Simulation summary

| Compound | Space group | Method | Remark | Result |
|---|---|---|---|---|
| PbAg2S3 | Cmc21, No. 36 | MACE-MPA-0 (machine-learned potential) | - | unit cell volume (Z = 4) 622.6 Å³ |
| Mn2MgAs2 | P-4m2, No. 115 | r2SCAN | - | unit cell volume 434.2 Å³; number of formula units Z 4 |
| hcp Zn | - | PBEsol | - | conventional cell volume (2 atoms) 28.08 Å³ |
| CaSrBa2 | P4mm, No. 99 | PET-MAD-S 1.6 (machine-learned potential) | - | unit cell volume 223.5 Å³; number of formula units Z 1; volume per atom 55.88 Å³ |
| Zr2MoO6 | P-1 | r²SCAN+U | - | cell volume 102.2 Å³; number of formula units Z 1 |
| SrLaAgAl | F-43m | r2SCAN | - | volume of the unit cell 464.6 Å³; number of formula units Z 4 |
| Mo2O5 | C2/c, No. 15 | r²SCAN+U | - | unit cell volume 325.4 Å³; number of formula units Z 4 |
| BeTe | F-43m, No. 216 | PBEsol | - | unit cell volume (Z = 4) 176.8 Å³; volume per atom 22.10 Å³ |
| MoRu | R-3m, No. 166 | RPBE | - | unit-cell volume (hexagonal axes, Z = 3) 90.44 Å³ |
| NbLi2O2F | P63/mmc, No. 194 | PBEsol | - | volume of the unit cell (Z = 2) 108.1 Å³ |
| LaGe2 | R-3m, No. 166 | SCAN | - | volume of the unit cell (hexagonal axes) 226.6 Å³; number of formula units Z 3 |
| LuNaF4 | R-3m, No. 166 | r2SCAN | - | unit-cell volume (hexagonal axes, 18 atoms) 238.9 Å³ |
| BaCsSb | P63/mmc, No. 194 | HSE06 | - | conventional cell volume (Z = 2) 255.0 Å³; volume per atom 42.50 Å³ |
| Zn2CdO3 | Cmc21, No. 36 | LDA | - | cell volume V 306.6 Å³; number of atoms in the cell 24 |
| YLuK2O4 | P2/m, No. 10 | LDA | - | unit cell volume (8 atoms) 118.1 Å³ |
| MoAl24Y7O48 | C2, No. 5 | r2SCAN | - | unit-cell volume 1702 Å³; number of atoms in the cell 160 |
| Zr2MoSe3Te3 | Cm, No. 8 | rVV10 | not the ground state | cell volume V (Z = 2) 497.8 Å³; volume per atom 27.66 Å³ |
| IrTi | Pmma, No. 51 | PBEsol | - | conventional cell volume (4 atoms) 58.74 Å³ |
| Fe2CaSi4O12 | C2, No. 5 | PBE+U | - | unit cell volume (38 atoms) 445.4 Å³ |
| AgAuLa2Mg4 | Pm, No. 6 | r2SCAN | - | cell volume V (24 atoms) 598.1 Å³ |
| Co2V | P42/mnm, No. 136 | r2SCAN | - | unit cell volume 342.0 Å³; number of formula units Z 10 |
| TiMoCN | P2/m, No. 10 | r2SCAN | - | volume of the unit cell (Z = 2) 79.60 Å³ |
| SnTiSr2O6 | P4/mmm, No. 123 | LDA | - | volume of the unit cell 123.7 Å³; number of atoms in the cell 10 |
| CoNiAl2 | P4/mmm | PBE | - | volume of the conventional unit cell (Z = 1) 47.80 Å³ |
| Ga2TaF8 | C2/m, No. 12 | rVV10 | doubtful: two programs disagree under rVV10 | conventional cell volume (Z = 2) 327.0 Å³ |
| NiPtSr2O6 | R-3, No. 148 | MACE-MPA-0 (machine-learned potential) | - | cell volume V (hexagonal axes, Z = 3) 382.9 Å³ |
| In2ZnPdIr2Nb3 | Amm2, No. 38 | PBEsol | - | volume of the unit cell 294.7 Å³; number of atoms in the cell 18 |
| Sn2Mg4SiGeN8 | P1, No. 1 | PBEsol | - | unit cell volume 200.6 Å³; number of atoms in the cell 16 |
| Au2Sc4LiNaO8 | P-1, No. 2 | PBE | - | cell volume 223.9 Å³; number of atoms in the cell 16 |
| Ag3Li4KF12 | Im-3, No. 204 | r2SCAN | - | unit cell volume (40 atoms) 448.0 Å³ |
| NbRbO2 | P63/mmc, No. 194 | r²SCAN+rVV10 | - | unit cell volume 107.5 Å³; number of atoms in the cell 8 |
| AlB2-type VB2 | P6/mmm | SevenNet-0 (machine-learned potential) | - | conventional cell volume (3 atoms) 23.59 Å³ |